DFT results

| Crystal | Symmetry | Functional | Result |
|---|---|---|---|
| orthorhombic RbSb | P212121 | AMSET without the carriers' screening of phonons (r²SCAN's bands fitted to HSE06's, with spin-orbit coupling) | AMSET-calculated hole mobility μh at 600 K 2 cm²/Vs; AMSET power factor S²σ at optimal hole doping at 600 K 4.7 μW/(cm K²); AMSET thermopower at 600 K for 10¹⁹ cm⁻³ hole doping 477 μV/K; maximum p-type thermoelectric figure of merit at 600 K (assumed κL) 0.22; μh (AMSET, 600 K, second-best axis) 1 cm²/Vs; inverse hole lifetime due to polar phonons in the impurity-free crystal at 600 K 483.5 per ps |
| rhombohedral CsTlPb2Br6 | R3 | r²SCAN+rVV10 | VBM-referenced center of mass of the occupied Pb 6s partial DOS -6.91 eV; 6p orbital population per Pb atom (occupied states) 1.4; 4p orbital population per Br atom (occupied states) 5.5; VBM-referenced center of mass of the occupied Br 4p partial DOS -2.09 eV |
| tetragonal Na6CuCl8 | I4/mmm | DFT (r2SCAN) | VB1–VB2 splitting in the spin channel of the VBM 0.39 eV |
| monoclinic In2NP | Cm | DFT (r2SCAN) | a-axis length 19.96 Å; lattice constant b 3.845 Å; unit-cell parameter c 6.313 Å; ρ_calc 5.647 g/cm3; nearest-neighbor distance averaged over all atoms 2.268 Å; lattice angle β of the conventional cell 90.03 deg |